Computed values

When cubic NO₂ [Im3̄, cubic] is calculated with r2SCAN+D3(BJ) (remark: doubtful), the unit cell volume (Z = 12) is 455.8 Å³.

When Ba₂FeCmO₆ [Fm3̄m, cubic] is calculated with r2SCAN+U, the unit cell volume (40 atoms) is 576.0 Å³.

We ran PBE+D3 on CrB-type NiB and found that its unit cell volume (Z = 4) is 62.88 Å³.

When the potassium lanthanum praseodymium sulfide K₂LaPrS₄ [P2/m, monoclinic] is calculated with r2SCAN+rVV10, the unit cell volume (8 atoms) is 226.4 Å³.

When Ti₃In intermetallic [Pm3̄m, cubic] is calculated with DFT (r2SCAN), the unit cell volume (4 atoms) is 74.76 Å³ and the volume per atom is 18.69 Å³.

We ran r2SCAN+SOC on α′-Ag3In [Pm-3m] and found that its unit cell volume is 73.35 Å³ and its number of atoms in the cell is 4.

We ran r2SCAN+rVV10+SOC on the lead bismuth sulfide Pb₃Bi₂S₆ [R3̄m, rhombohedral] and found that its unit cell volume (hexagonal axes, Z = 3) is 858.8 Å³.

We ran DFT (PBEsol) on Cu₂ZnAlGa intermetallic [Fmm2, orthorhombic] and found that its unit cell volume (80 atoms) is 1146 Å³.

When monoclinic wolframite-type CuWO₄ is calculated with DFT (PBEsol) (remark: not the ground state), the unit cell volume is 128.3 Å³ and the number of atoms in the cell is 12.

When Mo [Ibam, orthorhombic] is calculated with DFT (PBEsol), the unit cell volume (12 atoms) is 187.4 Å³.

We ran hybrid DFT (HSE06) on the hafnium carbide Hf₄C₃ [R3̄m, rhombohedral] and found that its unit cell volume (hexagonal axes) is 299.6 Å³ and its number of formula units Z is 3.

When Rb₂GeBr₄ [Pnma, orthorhombic] is calculated with DFT (r2SCAN), the unit cell volume (Z = 4) is 1028 Å³.

We ran DFT (r2SCAN) on MnAu₂ intermetallic [I4/mmm, tetragonal] and found that its unit cell volume is 100.4 Å³ and its number of formula units Z is 2.

When MgZnSe2 [P3m1] is calculated with MACE-MPA-0 (machine-learned potential), the unit cell volume is 306.1 Å³ and the number of formula units Z is 3.

When purple gold (AuAl₂) is calculated with DFT (r2SCAN), the unit cell volume (Z = 4) is 218.3 Å³.

We ran DFT (r2SCAN) on MgLu2SiO6 [R-3] and found that its unit cell volume (hexagonal axes) is 302.4 Å³, its number of formula units Z is 3 and its volume per atom is 10.08 Å³.

We ran DFT (r2SCAN) on Si and found that its unit cell volume is 161.0 Å³, its number of atoms in the cell is 8 and its volume per atom is 20.12 Å³.

We ran MACE-MPA-0 (machine-learned potential) on PtCoO2 [R-3m] and found that its unit cell volume (hexagonal axes, 12 atoms) is 130.4 Å³.

When Cu₂HgGeS₃Se [Cm, monoclinic] is calculated with PET-OMAD-S (machine-learned potential), the unit cell volume is 323.3 Å³ and the number of atoms in the cell is 16.

When VCuZn₆ intermetallic [P4/mmm, tetragonal] is calculated with r2SCAN+rVV10, the unit cell volume (Z = 1) is 105.8 Å³.

When the scandium gallium aluminum nitride ScGaAl₆N₈ [C2/m, monoclinic] is calculated with SCAN, the unit cell volume is 281.9 Å³, the number of formula units Z is 2 and the volume per atom is 8.809 Å³.

When Na₈Li₃InPb₄ intermetallic [P6̄m2, hexagonal] is calculated with PET-MAD-S 1.6 (machine-learned potential), the unit cell volume (16 atoms) is 457.6 Å³.

When CaCu3Zn2 [Cmmm] is calculated with DFT (r2SCAN), the unit cell volume is 187.4 Å³, the number of atoms in the cell is 12 and the volume per atom is 15.62 Å³.

When LiNbO3-type LiTaO₃ is calculated with DFT (PBE), the unit cell volume (hexagonal axes, Z = 6) is 324.9 Å³.